Calculated properties

amorphous 32ZrO2·5GeO2·63TeO2 | r2SCAN+rVV10 (remark: a learned potential made the glass) | Cahill-Pohl minimum thermal conductivity at 300 K: 0.66 W/(m K) | Cahill-Pohl minimum thermal conductivity at high temperature: 0.70 W/(m K) | longitudinal speed of sound: 3.67 km/s | transverse speed of sound: 2.05 km/s
a-Ga28As36S36 | r2SCAN+rVV10 (remark: a learned potential made the glass; its conductivities tend to be high) | Cahill-Pohl minimum thermal conductivity at 300 K: 0.50 W/(m K) | Cahill-Pohl minimum thermal conductivity at high temperature: 0.52 W/(m K) | longitudinal speed of sound: 3.59 km/s | transverse speed of sound: 2.03 km/s
amorphous As46Se54 | r2SCAN+rVV10 (remark: a learned potential made the glass; its conductivities tend to be high) | Cahill-Pohl minimum thermal conductivity at 300 K: 0.27 W/(m K) | Cahill-Pohl minimum thermal conductivity at high temperature: 0.28 W/(m K) | longitudinal speed of sound: 2.28 km/s | transverse speed of sound: 1.20 km/s
amorphous 35.3La2O3·33.1TiO2·23ZrO2·8.6Sc2O3 | r2SCAN+rVV10 (remark: a learned potential made the glass) | Cahill-Pohl minimum thermal conductivity at 300 K: 0.88 W/(m K) | Cahill-Pohl minimum thermal conductivity at high temperature: 0.98 W/(m K) | longitudinal speed of sound: 5.18 km/s | transverse speed of sound: 2.58 km/s
amorphous 29.9In2O3·27.6Ga2O3·42.5SnO2 | r2SCAN+rVV10 (remark: a learned potential made the glass) | Cahill-Pohl minimum thermal conductivity at 300 K: 0.94 W/(m K) | Cahill-Pohl minimum thermal conductivity at high temperature: 1.1 W/(m K) | longitudinal speed of sound: 5.14 km/s | transverse speed of sound: 2.58 km/s
amorphous Hf84Al16 oxide | r2SCAN+rVV10 (remark: a learned potential made the glass) | Cahill-Pohl minimum thermal conductivity at 300 K: 1.0 W/(m K) | Cahill-Pohl minimum thermal conductivity at high temperature: 1.1 W/(m K) | longitudinal speed of sound: 5.19 km/s | transverse speed of sound: 2.70 km/s
amorphous 88.3TiO2·11.7Al2O3 | r2SCAN+rVV10 (remark: a learned potential made the glass) | Cahill-Pohl minimum thermal conductivity at 300 K: 1.3 W/(m K) | Cahill-Pohl minimum thermal conductivity at high temperature: 1.6 W/(m K) | longitudinal speed of sound: 6.90 km/s | transverse speed of sound: 3.67 km/s
amorphous Al56Hf44 oxynitride with 5% N | r2SCAN+rVV10 (remark: a learned potential made the glass) | Cahill-Pohl minimum thermal conductivity at 300 K: 1.1 W/(m K) | Cahill-Pohl minimum thermal conductivity at high temperature: 1.3 W/(m K) | longitudinal speed of sound: 5.69 km/s | transverse speed of sound: 3.05 km/s
a-Si71O10H19 (density 2.207 g/cm³) | r2SCAN+rVV10 (remark: a learned potential made the glass) | Cahill-Pohl minimum thermal conductivity at 300 K: 1.1 W/(m K) | Cahill-Pohl minimum thermal conductivity at high temperature: 1.3 W/(m K) | longitudinal speed of sound: 7.12 km/s | transverse speed of sound: 4.11 km/s
amorphous 65.8SnO2·20.8In2O3·13.4Al2O3 | r2SCAN+rVV10 (remark: a learned potential made the glass) | Cahill-Pohl minimum thermal conductivity at 300 K: 0.99 W/(m K) | Cahill-Pohl minimum thermal conductivity at high temperature: 1.1 W/(m K) | longitudinal speed of sound: 5.44 km/s | transverse speed of sound: 2.75 km/s
a-Ge5Te89Se6 | r2SCAN+rVV10 (remark: a learned potential made the glass; its conductivities tend to be high) | Cahill-Pohl minimum thermal conductivity at 300 K: 0.22 W/(m K) | Cahill-Pohl minimum thermal conductivity at high temperature: 0.22 W/(m K) | longitudinal speed of sound: 2.11 km/s | transverse speed of sound: 1.12 km/s
a-Si9C59H32 (density 2.151 g/cm³) | r2SCAN+rVV10 (remark: a learned potential made the glass) | Cahill-Pohl minimum thermal conductivity at 300 K: 1.8 W/(m K) | Cahill-Pohl minimum thermal conductivity at high temperature: 3.0 W/(m K) | longitudinal speed of sound: 9.97 km/s | transverse speed of sound: 5.57 km/s
amorphous Sb26S37Se37 | r2SCAN+rVV10 (remark: a learned potential made the glass; its conductivities tend to be high) | Cahill-Pohl minimum thermal conductivity at 300 K: 0.28 W/(m K) | Cahill-Pohl minimum thermal conductivity at high temperature: 0.29 W/(m K) | longitudinal speed of sound: 2.34 km/s | transverse speed of sound: 1.26 km/s
amorphous 45.6In2O3·40HfO2·14.4Al2O3 | r2SCAN+rVV10 (remark: a learned potential made the glass) | Cahill-Pohl minimum thermal conductivity at 300 K: 0.90 W/(m K) | Cahill-Pohl minimum thermal conductivity at high temperature: 1.0 W/(m K) | longitudinal speed of sound: 4.89 km/s | transverse speed of sound: 2.51 km/s
a-Hf0.89Al0.11O1.748N0.132 | r2SCAN+rVV10 (remark: a learned potential made the glass) | Cahill-Pohl minimum thermal conductivity at 300 K: 0.95 W/(m K) | Cahill-Pohl minimum thermal conductivity at high temperature: 1.1 W/(m K) | longitudinal speed of sound: 4.91 km/s | transverse speed of sound: 2.56 km/s
amorphous 76Al2O3·24Ta2O5 | r2SCAN+rVV10 (remark: a learned potential made the glass) | Cahill-Pohl minimum thermal conductivity at 300 K: 1.2 W/(m K) | Cahill-Pohl minimum thermal conductivity at high temperature: 1.4 W/(m K) | longitudinal speed of sound: 6.20 km/s | transverse speed of sound: 3.37 km/s
a-Si36B58C6 (density 2.074 g/cm³) | r2SCAN+rVV10 (remark: a learned potential made the glass) | Cahill-Pohl minimum thermal conductivity at 300 K: 1.4 W/(m K) | Cahill-Pohl minimum thermal conductivity at high temperature: 1.9 W/(m K) | longitudinal speed of sound: 8.74 km/s | transverse speed of sound: 5.36 km/s
amorphous Si61Y39 oxynitride with 27% N | r2SCAN+rVV10 (remark: a learned potential made the glass) | Cahill-Pohl minimum thermal conductivity at 300 K: 1.1 W/(m K) | Cahill-Pohl minimum thermal conductivity at high temperature: 1.3 W/(m K) | longitudinal speed of sound: 6.17 km/s | transverse speed of sound: 3.39 km/s
amorphous Ge35Sb15S50 | r2SCAN+rVV10 (remark: a learned potential made the glass; its conductivities tend to be high) | Cahill-Pohl minimum thermal conductivity at 300 K: 0.40 W/(m K) | Cahill-Pohl minimum thermal conductivity at high temperature: 0.41 W/(m K) | longitudinal speed of sound: 2.99 km/s | transverse speed of sound: 1.70 km/s
amorphous 51In2O3·32Ga2O3·17Al2O3 | r2SCAN+rVV10 (remark: a learned potential made the glass) | Cahill-Pohl minimum thermal conductivity at 300 K: 0.97 W/(m K) | Cahill-Pohl minimum thermal conductivity at high temperature: 1.1 W/(m K) | longitudinal speed of sound: 5.23 km/s | transverse speed of sound: 2.67 km/s
amorphous 60.8ZnO·17In2O3·22.2SiO2 | r2SCAN+rVV10 (remark: a learned potential made the glass) | Cahill-Pohl minimum thermal conductivity at 300 K: 0.93 W/(m K) | Cahill-Pohl minimum thermal conductivity at high temperature: 1.0 W/(m K) | longitudinal speed of sound: 4.96 km/s | transverse speed of sound: 2.53 km/s